Computed values

compound & symmetry & functional & magnetic moment [μB/formula unit] \\
\hline
lanthanum nickel chromium oxide La$_2$NiCrO$_6$ & No. 14 & r2SCAN & 4.0 \\